[r²SCAN+rVV10] CaSc2Se4 (P2/m): isochoric specific heat at 298 K = 0.370 J/(g K)
[HSE06 hybrid DFT] boron nitride (F-43m), Si_{B}-Mg_{B}: binding energy (positive if they attract) (Mg_B(0) + Si_B(+1) → Mg_B–Si_B(+1)) = 0.31 eV, binding energy (positive if they attract) (Mg_B(-1) + Si_B(+1) → Mg_B–Si_B(0)) = 0.78 eV
[r²SCAN with HSE06 band edges] chalcopyrite BeSiAs2 (I-42d), C_{As}, in the growth regime where the defect forms most readily: formation energy with Fermi level at valence band top (charge 0) = 2.37 eV, formation energy with Fermi level at valence band top (charge -1) = 2.42 eV
[r2SCAN meta-GGA] rock-salt TaC (Fm-3m): colour CIELAB (L*) = 82, colour CIELAB (b*) = 29, colour CIELAB (C*) = 29
[r²SCAN+rVV10] AgZrCl6 (C2/m): electron mass within layers = 7.7 m_e, electron density of states mass = 11 m_e, effective density of conduction states at 300 K = 9e+20 per cm³, distance to the next conduction band of its spin = 2.35 eV, hole mass = 4.1 m_e, hole mass within layers = 5.8 m_e
[r²SCAN shifted to the HSE06 gap] BaGa2Si2O8 (C2/c): onset of direct absorption at 1 per μm = 6.69 eV, calculated onset above band gap = 0.69 eV, onset of direct absorption at 10 per μm = 7.31 eV, direct absorption at 589 nm = 0.00 per μm, efficiency of an ideal solar cell 0.5 μm thick by direct absorption = 0.0 %
[HSE06 + spin-orbit coupling] Zr2TiPd4As4 (Pm), conduction electrons: Seebeck coefficient at 900 K (doping 1e+18 per cm³) = -2 μV/K, Seebeck coefficient at 900 K (doping 1e+19 per cm³) = -2 μV/K, Seebeck coefficient at 900 K (doping 1e+20 per cm³) = -5 μV/K, Seebeck coefficient at 900 K (doping 1e+21 per cm³) = -25 μV/K
[r2SCAN meta-GGA] Bi3IrO7 (Cmcm), (001) surface, ending in Bi2O3 over 2 O: work function = 4.27 eV